First-principles data

1. cubic ordered Mg0.25Hg0.75S [P-43m, No. 215]: r2SCAN + spin-orbit coupling (remark: The undoped crystal's own electrons and holes change the coefficient by 10 μV/K or more up to 10¹⁹ per cm³ at 900 K, and the second set's often at heavier doping and lower temperature too. Those values hang on the gap, and on giving electrons and holes the same relaxation time. r2SCAN usually makes a gap too narrow. HSE06 gives these bands a gap of 1.36 eV) Seebeck coefficient α at 600 K without doping -462 μV K⁻¹, Seebeck coefficient α at 900 K without doping -288 μV K⁻¹
2. monoclinic As1 Ru1 Te1 [P21/c, No. 14]: r2SCAN + spin-orbit coupling (remark: The undoped crystal's own electrons and holes change the coefficient by 10 μV/K or more up to 10¹⁹ per cm³ at 900 K, and the second set's often at heavier doping and lower temperature too. Those values hang on the gap, and on giving electrons and holes the same relaxation time. r2SCAN usually makes a gap too narrow. HSE06 gives these bands a gap of 1.60 eV) Seebeck coefficient α at 600 K without doping -281 μV K⁻¹, Seebeck coefficient α at 900 K without doping -250 μV K⁻¹